Calculated properties

| compound | symmetry | system | method | result |
|---|---|---|---|---|
| YP3O9 | P21/m | (001) surface, ending in YO over O and P, from the bulk band edges | r²SCAN | surface electron affinity 0.3 eV |
| TiNb$_2$Mg | P4/mmm, No. 123 | - | HSE | lowest optical phonon frequency at Γ (imaginary shown as negative) 86.98 1/cm |
| Ni$_3$CrSb$_4$ | P$\bar{3}$m1, No. 164 | - | r²SCAN | unscreened Drude plasma energy 4.80 eV; lowest bare plasma energy over all polarisations 3.94 eV; lowest plasmon frequency 16.94 eV; LSPR quality factor −ε′/ε″ (λ = 633 nm) 0.21; solar-weighted absorptance of an optically thick sample 40 %; daylight transmission at 10 nm thickness 30 % |
| Gd$_4$Na$_5$Si$_4$O$_{16}$F | I$\bar{4}$, No. 82 | - | r²SCAN | electric field gradient (EFG) V$_{zz}$ at fluorine nuclei -3.85 ×10²¹ V/m²; EFG asymmetry parameter η at the F site 0.00 |